First-principles data

Al4 Ca2 Pd3 Zn1 (No. 115) was studied in r2SCAN meta-GGA, where its volume-normalised absorption cross-section of a small spherical particle in water over 400–700 nm equals 32 μm²/μm³ and its volume-normalised absorption cross-section of a small spherical particle in water over 700–1350 nm equals 2.9 μm²/μm³.
Within r2SCAN meta-GGA, Au6 Sn1 Zn5 (No. 10) is found to have a volume-normalised absorption cross-section of a small spherical particle in water over 400–700 nm of 12 μm²/μm³ and a volume-normalised absorption cross-section of a small spherical particle in water over 700–1350 nm of 2.0 μm²/μm³.
Within r2SCAN meta-GGA, Au1 La8 Zn2 (No. 12) is found to have a volume-normalised absorption cross-section of a small spherical particle in water over 400–700 nm of 17 μm²/μm³ and a volume-normalised absorption cross-section of a small spherical particle in water over 700–1350 nm of 3.7 μm²/μm³.
In1 Se2 Ti1 (No. 166) was studied in r2SCAN meta-GGA, where its volume-normalised absorption cross-section of a small spherical particle in water over 400–700 nm equals 28 μm²/μm³ and its volume-normalised absorption cross-section of a small spherical particle in water over 700–1350 nm equals 5.4 μm²/μm³.
Within r2SCAN meta-GGA, Gd1 Ru2 U1 (No. 123) is found to have a volume-normalised absorption cross-section of a small spherical particle in water over 400–700 nm of 10 μm²/μm³ and a volume-normalised absorption cross-section of a small spherical particle in water over 700–1350 nm of 4.6 μm²/μm³.
Fe3 Mn1 (No. 139) was studied in r2SCAN meta-GGA, where its volume-normalised absorption cross-section of a small spherical particle in water over 400–700 nm equals 13 μm²/μm³ and its volume-normalised absorption cross-section of a small spherical particle in water over 700–1350 nm equals 3.1 μm²/μm³.
Pd1 Pt1 Sr4 (No. 141) was studied in r2SCAN meta-GGA, where its volume-normalised absorption cross-section of a small spherical particle in water over 400–700 nm equals 45 μm²/μm³ and its volume-normalised absorption cross-section of a small spherical particle in water over 700–1350 nm equals 5.4 μm²/μm³.
Within r2SCAN meta-GGA, Ni1 Sn2 Y1 (No. 71) is found to have a volume-normalised absorption cross-section of a small spherical particle in water over 400–700 nm of 14 μm²/μm³ and a volume-normalised absorption cross-section of a small spherical particle in water over 700–1350 nm of 5.6 μm²/μm³.